formula	symmetry	case	method	remark	result
Nd₃NiGaS₇	P6₃, no. 173	-	r²SCAN shifted to the HSE06 gap	4f levels left out	energy at which direct absorption first reaches 1 per micrometre 3.01 eV; calculated energy difference ΔE (absorption onset minus band gap) 0.11 eV; energy at which direct absorption first reaches 10 per micrometre 3.11 eV; α_dir(589 nm) 0.00 per μm; ideal PCE at 0.5 μm absorber thickness (direct transitions only) 4.3 %
SrN3I	P21/m	-	HSE06+BSE	-	binding energy of the first direct exciton 1.063 eV; index of refraction n at a wavelength of 589 nm accounting for electron-hole attraction 2.122
Fe₇Ni	Fm-3m, no. 225	-	DFT-r2SCAN	not the ground state	net spin moment 2.55 μ_B/atom
rock-salt titanium(IV) carbide	-	under uniaxial strain of +1.5% in the [001] direction	GFN1-xTB (tight binding)	-	lowest ω_opt(Γ) (< 0 if imaginary) 334.6 cm⁻¹